DFT results

crystal	symmetry	system	functional	remark	result
MgW2C3	P63/mmc, #194	-	r²SCAN with the coupling to phonons	-	Sommerfeld coefficient γ in r2SCAN 12.16 mJ/(mol K²)
Ni5PdPt6	Cmmm, #65	-	r²SCAN + spin-orbit coupling	-	spin magnetisation 0.52 T
Mg3Al2Si3O12	Ia-3d, #230	at 600 K	DFT (r2SCAN)	-	median free path (heat carriers) 1.3 nm; median speed (heat carriers) 3.3 km/s; median lifetime (heat carriers) 0.46 ps
ScYSe3	P21/m, #11	-	MGGAC	-	hole mass (harmonic mean over directions) 0.594 m_e
LaNiGe2	Cmcm, #63	-	DFT (r2SCAN)	-	shear modulus 56.0 GPa; Young's modulus 142 GPa; Poisson ratio 0.27; density 7.36 g/cm³; hydrostatic bulk modulus 100 GPa; universal anisotropy index 0.15
SrHfSi3O9	P-6c2, #188	Si_Hf	r²SCAN with HSE06 band edges	-	zero phonon line (electron capture at charge +1) 5.36 eV; relaxation energy (electron capture at charge +1) 1.54 eV; mean phonon energy (electron capture at charge +1) 80 meV; lower bound on the Huang Rhys factor (electron capture at charge +1) 19.2; classical barrier to nonradiative capture (electron capture at charge +1) 2.37 eV; emission peak if radiative (electron capture at charge +1) 3.82 eV
TiAl	Pnma, #62	-	DFT (r2SCAN)	-	reflectance (450 nm) 54 %; reflectance (550 nm) 54 %; reflectance (633 nm) 52 %; reflectance (650 nm) 53 %
monoclinic HfO2	P21/c, #14	In_Hf–V_O	hybrid DFT (HSE06)	shallow levels aren't counted	highest stable charge 2 e; lowest stable charge -3 e